Computed values

Formula  Symmetry  System  Functional  Result
vanadium trioxide  Iba2, no. 45  -  r2SCAN+U  mean Bader charge (V) 1.95 e; mean Bader charge (O) -1.30 e
Cu2CdSiTeSe3  Cm, no. 8  substitutional chromium on the copper site (CrCu)  r2SCAN with HSE06 band edges  unpaired electrons (charge +1) 4; unpaired electrons (charge 0) 5